{"compound": "CaMnO2", "space_group": "P2_1/m", "method": "r2SCAN+U", "net moment [μB/formula unit]": 0.00}
{"compound": "La3Ni5SiO14", "space_group": "P3", "method": "r²SCAN", "remark": "another spin order may be lower", "total magnetic moment [μB per formula unit]": 6.99}
{"compound": "Ta2W3Mn", "space_group": "R-3m", "method": "GGA-PBEsol", "remark": "another spin order may be lower", "magnetic moment per formula unit [μB]": 1.14}
{"compound": "Sc3NbH8", "space_group": "Pm-3m", "method": "r²SCAN", "total spin moment [μB per formula unit]": 0.00}